Computed values

Compound  Symmetry  Functional  Volume of the conventional unit cell [Å³]  Number of atoms in the cell
Pd₇Ta  C2/m  GFN1-xTB (tight binding)  242.3  16